NbMnCuS4 in Imma, No. 74 was studied in DFT-r2SCAN, where its cell volume V (28 atoms) equals 516.0 Å³.
Within DFT-PBEsol, AgPdCa in Imma, No. 74 is found to have a cell volume V of 234.8 Å³ and a number of atoms in the cell of 12.
La2CaTe3 in P-3m1, No. 164 was studied in vdW-DF-C09, where its cell volume V equals 193.9 Å³ and its number of formula units Z equals 1.
Within DFT-r2SCAN, TaInMg2O6 in R3, No. 146 is found to have a cell volume V (hexagonal axes, 30 atoms) of 336.0 Å³ and a volume per atom of 11.20 Å³.
Within r2SCAN+U, W3MnLi4O12 in P1, No. 1 is found to have a cell volume V (20 atoms) of 207.4 Å³.
L12 PtNi3 was studied in MEAM (force field), where its cell volume V (Z = 1) equals 47.83 Å³ and its volume per atom equals 11.96 Å³.
A15 V3Au in Pm-3n was studied in DFT-PBEsol, where its cell volume V (8 atoms) equals 111.1 Å³.
Within DFT-PBEsol, Ga2Cd3Pt3 in Pmm2, No. 25 is found to have a cell volume V (Z = 1) of 134.8 Å³.
Within DFT-PBEsol, Lu2SbBi in R-3m, No. 166 is found to have a cell volume V (hexagonal axes, Z = 3) of 335.1 Å³.
Within DFT-PBEsol, ZnHg3PbTe5 in R3m, No. 160 is found to have a cell volume V (hexagonal axes, 30 atoms) of 1055 Å³ and a volume per atom of 35.18 Å³.
Within DFT-r2SCAN, Au2Ta3C2 in P6_3/mmc, No. 194 is found to have a cell volume V (Z = 2) of 198.5 Å³ and a volume per atom of 14.18 Å³.
Within DFT-r2SCAN, PtRu3Mo2W2 in Cmm2, No. 35 is found to have a cell volume V of 236.2 Å³ and a number of atoms in the cell of 16.
Within PET-MAD-S 1.6 (machine-learned potential), Au8Zn2Ga in C2/m is found to have a cell volume V (Z = 2) of 376.8 Å³ and a volume per atom of 17.13 Å³.
Within DFT-r2SCAN, CuPd14W in P4/mmm, No. 123 is found to have a cell volume V (16 atoms) of 235.7 Å³.
Pr2SeS2 in Pnma was studied in r2SCAN+rVV10, where its cell volume V (Z = 4) equals 501.8 Å³.
VEuSi3 in P6_3/mmc, No. 194 was studied in PBE+U, where its cell volume V equals 178.3 Å³, its number of atoms in the cell equals 10 and its volume per atom equals 17.83 Å³.
Within PBEsol+D3(BJ), Cd2SSe in P-6m2, No. 187 is found to have a cell volume V of 83.04 Å³ and a number of formula units Z of 1.
Within DFT-PBE, Ti2ZnMgO6 in Cm, No. 8 is found to have a cell volume V of 239.5 Å³, a number of atoms in the cell of 20 and a volume per atom of 11.98 Å³.
Fe4YSi2 in P4_2/mnm, No. 136 was studied in DFT-PBEsol, where its cell volume V (Z = 2) equals 180.5 Å³ and its volume per atom equals 12.89 Å³.
Within DFT-r2SCAN, HgCd4SSe4 in R3m, No. 160 is found to have a cell volume V (hexagonal axes) of 847.9 Å³ and a number of formula units Z of 3.
Within r2SCAN+rVV10, C6H4N3NaO3S in P2_1/c, No. 14 is found to have a cell volume V (Z = 4) of 841.7 Å³.
GeBi2Te4 in R-3m, No. 166 was studied in GFN1-xTB (tight binding), where its cell volume V (hexagonal axes, 21 atoms) equals 590.7 Å³.
Within PW91, Al2InPAs2 in I-4m2, No. 119 is found to have a cell volume V of 291.8 Å³ and a number of formula units Z of 2.
Within HSEsol, K19Cs5Te12 in P-62m, No. 189 is found to have a cell volume V of 1560 Å³ and a number of formula units Z of 1.